DFT results

Cu11Ag3Ni2 in P3m1, #156
functional: EAM (force field)
unit cell volume (16 atoms): 208.9 Å³
volume per atom: 13.06 Å³

Sn3CuO4 in Pmm2, #25
functional: rVV10
unit cell volume (8 atoms): 144.7 Å³

TiSi3C4 in Cm, #8
functional: DFT-r2SCAN
unit cell volume: 165.4 Å³
number of formula units Z: 2

FeSi-type ZrSb
functional: DFT-PBEsol
unit cell volume (8 atoms): 176.9 Å³

Ag3I2ClBr6 in C2/m, #12
functional: SOGGA
unit cell volume: 682.2 Å³
number of atoms in the cell: 24

AlGa2In2As5 in I-4m2, #119
functional: PET-OMat-S (machine-learned potential)
unit cell volume: 519.5 Å³
number of formula units Z: 2
volume per atom: 25.97 Å³

Sn2CuPd in Pnnm, #58
functional: DFT-PBE
unit cell volume (Z = 2): 160.0 Å³

InHg2AgS4 in Cm, #8
functional: DFT-PBEsol
unit cell volume (16 atoms): 394.9 Å³